compound & symmetry & method & remark & result \\
\hline
Na1 S4 Sn2 Y1 & P2/m & DFT (LDA) & - & conventional cell volume 178.5 Å³; number of formula units Z 1 \\
Ag1 Cs1 F4 Rb2 & Imm2 & DFT (LDA) & - & conventional cell volume (16 atoms) 316.4 Å³ \\
Be1 Hf1 N2 & P3m1 & DFT (PBEsol) & - & conventional cell volume 41.00 Å³; number of formula units Z 1 \\
Au2 Hg1 Se1 Sn1 Te3 & Cm & DFT (r2SCAN) & doubtful: this method may have relaxed the cell to another structure than the given one & conventional cell volume 505.2 Å³; number of formula units Z 2 \\
Ag2 Hg1 Se4 Si1 & I$\bar{4}$2m & PET-MAD-S 1.6 (machine-learned potential) & - & conventional cell volume 414.8 Å³; number of atoms in the cell 16 \\
cadmium metagermanate ilmenite & R$\bar{3}$ & DFT (r2SCAN) & - & conventional cell volume (hexagonal axes, 30 atoms) 339.7 Å³ \\
Ag1 S1 Se2 Sr1 Y1 & Cmcm & DFT (r2SCAN) & - & conventional cell volume (24 atoms) 591.2 Å³; volume per atom 24.63 Å³ \\
Co1 Ni3 Y3 & C2/m & DFT (r2SCAN) & - & conventional cell volume (28 atoms) 531.4 Å³ \\
Ti7O10 & Cm & r2SCAN+U & - & conventional cell volume (34 atoms) 361.8 Å³ \\
strontium titanate & Amm2 & DFT (r2SCAN) & - & conventional cell volume 119.9 Å³; number of atoms in the cell 10 \\
L10 FePt & P4/mmm & SCAN & - & conventional cell volume (Z = 1) 26.91 Å³ \\
Al1 Ba1 Cu2 S4 & I$\bar{4}$2m & hybrid DFT (HSE06) & - & conventional cell volume 337.2 Å³; number of atoms in the cell 16 \\
Ag2 Ge1 Te4 Zn1 & I$\bar{4}$ & r2SCAN+rVV10 & - & conventional cell volume (Z = 2) 479.4 Å³; volume per atom 29.96 Å³ \\
Bi1 O4 W1 & Pnc2 & PET-OMAD-S (machine-learned potential) & doubtful: it relaxed to a cell whose proportions differ from the given one's by over 8% & conventional cell volume 160.9 Å³; number of atoms in the cell 12 \\
Br2 Cs2 F4 Pt1 & I4/mmm & PET-MAD-S 1.6+D3(BJ) (machine-learned potential) & - & conventional cell volume 423.9 Å³; number of atoms in the cell 18 \\
tungsten monoboride & P2$_{1}$/m & MS0 & - & conventional cell volume (4 atoms) 40.98 Å³ \\